DFT results

When Pb_S in beta-CuSCN (P63mc) is calculated with the study of a defect (r2SCAN, against HSE06's band edges), the ΔE_f of the defect at midgap under optimal growth conditions for its formation is 3.28 eV.

When Mo4PdInN2 (P2/m) is calculated with r²SCAN, the ρ_calc is 9.84 g cm⁻³, the decomposition energy (negative if stable) is 108 meV/atom, the atomisation energy per atom is 5.13 eV per atom and the total DOS at the Fermi energy is 0.52 per eV per atom.